Simulation summary

formula; space group; case; theory; V/N [Å^3/atom]
W2TiS2Se4; P3m1; -2.4% uniaxial strain along [11-20]; rev-vdW-DF2; 20
Zr2WSi6; No. 21; -; SevenNet-0 (machine-learned potential); 15